Computed values

Ta10CoCu in C2/m, monoclinic by PBEsol+DMFT → γel 26.29 mJ/(mol K²)
BaMnP in P4/nmm by PBEsol+DMFT → γel 32.64 mJ/(mol K²)
KPdS6Br in P312, trigonal by PBEsol+DMFT → γel 16.641 mJ/(mol K²)
VZrCN in R-3m, rhombohedral, at the lattice parameters of VTiCN by PBEsol+DMFT → γel 3.972 mJ/(mol K²)
HfRu4Pt in F-43m by PBEsol+DMFT → γel 28.050 mJ/(mol K²)
TiIrCo4 in F-43m, +2.4% uniaxial strain along [001], other dimensions held by PBEsol+DMFT → γel 91.62 mJ/(mol K²)
Ni2AgCuIn8 in P422, tetragonal by PBEsol+DMFT → γel 15.37 mJ/(mol K²)
Tl2VI5Br in I4mm, tetragonal, at the lattice parameters of Cs2VI5Br by PBEsol+DMFT → γel 105.84 mJ/(mol K²)
Ta4CoGe in I422, tetragonal by PBEsol+DMFT → γel 15.354 mJ/(mol K²)
La3RuSi in Pm-3m by PBEsol+DMFT → γel 6.750 mJ/(mol K²)
CoNi4Cu2 in C2/m, monoclinic by PBEsol+DMFT → γel 132.51 mJ/(mol K²)
TaMoAuPt in Pmmm by PBEsol+DMFT → γel 9.784 mJ/(mol K²)
vanadium ditelluride (VTe2) in R3m, rhombohedral by PBEsol+DMFT → γel 19.323 mJ/(mol K²)
TiNiGa in I4mm, tetragonal by PBEsol+DMFT → γel 9.702 mJ/(mol K²)
Hf2TaV3N6 in R32 by PBEsol+DMFT → γel 13.74 mJ/(mol K²)
La2FeCo3As2N2 in Cm by PBEsol+DMFT → γel 55.18 mJ/(mol K²)
V3Co2 in P4/mmm, tetragonal by PBEsol+DMFT → γel 51.45 mJ/(mol K²)
VCo3Ni3 in P63/m, (0001) surface, 10.0 Å film by PBEsol+DMFT → γel 91.21 mJ/(mol K²)
Pd2Si in Fm-3m by PBEsol+DMFT → γel 4.038 mJ/(mol K²) [experimental value: Pd2Si (P-62m): Sommerfeld coefficient 1.659 mJ/(mol K²) (low-temperature specific heat)]
TaPd2 in I4/mmm, tetragonal by PBEsol+DMFT → γel 3.489 mJ/(mol K²)
Sc5RhPd4 in P4/mmm, tetragonal by PBEsol+DMFT → γel 14.18 mJ/(mol K²)
Co2Pt in Pnma, orthorhombic by PBEsol+DMFT → γel 65.55 mJ/(mol K²)
TaTiMoS6 in P3m1, trigonal by PBEsol+DMFT → γel 6.219 mJ/(mol K²)
ZrFe2Ga in Fm-3m by PBEsol+DMFT → γel 38.512 mJ/(mol K²)